{"formula": "hexagonal AuGaO2", "sg": "P6_3/mmc", "case": "600 K", "xc": "DFT-r2SCAN", "cubic forces at classical thermal displacements percent of harmonic": 24, "four phonon percent of heat carrying phonons scattering": 16, "tunnelling percent of conductivity": 3}
{"formula": "stannite Cu2BeSnS4", "case": "600 K", "xc": "DFT-r2SCAN", "cubic forces at classical thermal displacements percent of harmonic": 28, "four phonon percent of heat carrying phonons scattering": 20, "tunnelling percent of conductivity": 6}
{"formula": "BaUP2S8", "sg": "P42/mbc", "case": "at 300 K", "xc": "r2SCAN+rVV10", "cubic forces at classical thermal displacements percent of harmonic": 17, "four phonon percent of heat carrying phonons scattering": 7, "tunnelling percent of conductivity": 8}
{"formula": "tetragonal La2Zr2O5S2", "sg": "I4/mmm", "case": "600 K", "xc": "DFT-r2SCAN", "cubic forces at classical thermal displacements percent of harmonic": 21, "four phonon percent of heat carrying phonons scattering": 10, "tunnelling percent of conductivity": 10}
{"formula": "TiMnCoGe", "sg": "F-43m", "case": "at 300 K", "xc": "DFT-r2SCAN", "cubic forces at classical thermal displacements percent of harmonic": 10, "four phonon percent of heat carrying phonons scattering": 10, "tunnelling percent of conductivity": 0.00}
{"formula": "Ni2GeO4", "sg": "Fd-3m", "case": "at 300 K", "xc": "r2SCAN+U", "cubic forces at classical thermal displacements percent of harmonic": 16, "four phonon percent of heat carrying phonons scattering": 3, "tunnelling percent of conductivity": 1}
{"formula": "tetragonal magnesium gallate", "sg": "P4_122", "case": "600 K", "xc": "DFT-r2SCAN", "cubic forces at classical thermal displacements percent of harmonic": 21, "four phonon percent of heat carrying phonons scattering": 5, "tunnelling percent of conductivity": 7}
{"formula": "K4PbO4", "sg": "P-1", "case": "at 300 K", "xc": "DFT-r2SCAN", "cubic forces at classical thermal displacements percent of harmonic": 25, "four phonon percent of heat carrying phonons scattering": 15, "tunnelling percent of conductivity": 28}
{"formula": "triclinic Sc4Ti3O12", "sg": "P1", "case": "300 K", "xc": "DFT-r2SCAN", "cubic forces at classical thermal displacements percent of harmonic": 13, "four phonon percent of heat carrying phonons scattering": 12, "tunnelling percent of conductivity": 40}
{"formula": "orthorhombic SrV2O5", "sg": "Pmmn", "case": "300 K", "xc": "r2SCAN+U", "cubic forces at classical thermal displacements percent of harmonic": 16, "four phonon percent of heat carrying phonons scattering": 5, "tunnelling percent of conductivity": 4}
{"formula": "orthorhombic SrScO(BO3)", "sg": "Pnma", "case": "300 K", "xc": "DFT-r2SCAN", "cubic forces at classical thermal displacements percent of harmonic": 14, "four phonon percent of heat carrying phonons scattering": 8, "tunnelling percent of conductivity": 7}
{"formula": "huntite-type GAB", "case": "300 K", "xc": "DFT-r2SCAN", "cubic forces at classical thermal displacements percent of harmonic": 12, "four phonon percent of heat carrying phonons scattering": 6, "tunnelling percent of conductivity": 6}
{"formula": "benitoite-type BaSi4O9", "case": "300 K", "xc": "DFT-r2SCAN", "cubic forces at classical thermal displacements percent of harmonic": 12, "four phonon percent of heat carrying phonons scattering": 10, "tunnelling percent of conductivity": 11}
{"formula": "hexagonal barium hexagallate", "sg": "P6_3mc", "case": "600 K", "xc": "DFT-r2SCAN", "cubic forces at classical thermal displacements percent of harmonic": 21, "four phonon percent of heat carrying phonons scattering": 15, "tunnelling percent of conductivity": 42}
{"formula": "Ba3AlP3", "sg": "Cmce", "case": "at 300 K", "xc": "r2SCAN+rVV10", "cubic forces at classical thermal displacements percent of harmonic": 20, "four phonon percent of heat carrying phonons scattering": 6, "tunnelling percent of conductivity": 12}
{"formula": "monoclinic Cu2HgSnTeS3", "sg": "Cm", "case": "300 K", "xc": "DFT-r2SCAN", "cubic forces at classical thermal displacements percent of harmonic": 24, "four phonon percent of heat carrying phonons scattering": 30, "tunnelling percent of conductivity": 6}